[r2SCAN with HSE06 band edges] CaMgGe2O6 (C2/c), Ca vacancy: emission width at 300 K (electron capture at charge -1) = 0.73 eV
[r2SCAN+rVV10 with HSE06 band edges] MgMoTeO6 (P21212), Tm on Te's site: emission width at 300 K (electron capture at charge 0) = 0.67 eV
[r2SCAN+rVV10 with HSE06 band edges] In₇AlP₈ (No. 216), P_Al: emission width at 300 K (hole capture at charge 0) = 0.26 eV
[r2SCAN with HSE06 band edges] CuNiSbS₃ (No. 19), Va_Sb: emission width at 300 K (electron capture at charge +1) = 0.22 eV
[r2SCAN with HSE06 band edges] aluminium orthovanadate (AlVO₄) (No. 2), Si_V, site 2i at 0.2 0.1 0.84 (remark: further charges may be stable): emission width at 300 K (electron capture at charge 0) = 0.70 eV
[r2SCAN with HSE06 band edges] AgAuO₂ (No. 14), Ni_Ag: emission width at 300 K (hole capture at charge 0) = 0.22 eV
[r2SCAN with HSE06 band edges] calcium scandium oxide (CaSc₂O₄) (No. 63), Va_Sc (remark: further charges may be stable): emission width at 300 K (electron capture at charge -2) = 0.66 eV
[r2SCAN with HSE06 band edges] K2NiF4-type dicalcium germanate, Al_Ge (remark: further charges may be stable): emission width at 300 K (electron capture at charge 0) = 0.68 eV
[r2SCAN with HSE06 band edges] γ-tellurium(IV) oxide (No. 19), Liᵢ (remark: further charges may be stable): emission width at 300 K (hole capture at charge 0) = 0.77 eV
[r2SCAN+rVV10 with HSE06 band edges] Ca₂Sb₂S₅ (No. 14), Pr_Ca, site 4e at 0.33 0.23 0.17 (remark: further charges may be stable): emission width at 300 K (hole capture at charge 0) = 0.54 eV
[r2SCAN with HSE06 band edges] SrGaAlS₄ (No. 125), Ga_Sr (remark: further charges may be stable): emission width at 300 K (electron capture at charge +1) = 0.54 eV
[r2SCAN with HSE06 band edges] tetragonal zircon BiVO4 (I41/amd), O vacancy (remark: further charges may be stable): emission width at 300 K (hole capture at charge +1) = 0.69 eV
[r2SCAN+rVV10 with HSE06 band edges] YAgTe2 (P-421m), Fe on Y's site (remark: further charges may be stable): emission width at 300 K (electron capture at charge 0) = 0.21 eV
[r2SCAN+rVV10 with HSE06 band edges] scandium oxide chloride (ScOCl) (No. 59), Va_Cl (remark: further charges may be stable): emission width at 300 K (hole capture at charge 0) = 0.62 eV
[DD-RSH-CAM] orthorhombic perovskite strontium hafnium oxide (No. 62), Va_O, site 4c at 0.48 0.25 0.57 (remark: further charges may be stable): emission width at 300 K (hole capture at charge +1) = 0.65 eV
[DD-RSH-CAM] Aurivillius-phase SrBi2Ta2O9 (Cmc21), Li on Sr's site: emission width at 300 K (electron capture at charge 0) = 0.75 eV
[r2SCAN with HSE06 band edges] Ba₂Hf₃O₈ (No. 12), Va_O, site 8j at 0.09 0.22 0.89: emission width at 300 K (hole capture at charge +1) = 0.61 eV
[r2SCAN with HSE06 band edges] BeO (P42/mnm), interstitial Li: emission width at 300 K (hole capture at charge 0) = 1.18 eV
[r2SCAN with HSE06 band edges] Bi2P4O13 (C2/c), Sn on Bi's site (remark: further charges may be stable): emission width at 300 K (electron capture at charge 0) = 0.81 eV
[r2SCAN with HSE06 band edges] Sr3WN4 (Pmn21), Ce on Sr's site, site 4b at 0.24 0.33 0.5 (remark: further charges may be stable): emission width at 300 K (electron capture at charge +2) = 0.48 eV
[r2SCAN with HSE06 band edges] LaCuOS (P4/nmm), O on S's site: emission width at 300 K (hole capture at charge -2) = 0.42 eV
[r2SCAN+rVV10 with HSE06 band edges] BaCaMgAsP (No. 36), C_As: emission width at 300 K (hole capture at charge -1) = 0.32 eV
[r2SCAN with HSE06 band edges] Na₃AgO₂ (No. 72), Va_O (remark: further charges may be stable): emission width at 300 K (electron capture at charge +1) = 0.37 eV
[r2SCAN with HSE06 band edges] Al₇BN₈ (No. 8), Va_N, site 2a at 0.42 0 0.67: emission width at 300 K (electron capture at charge +2) = 0.69 eV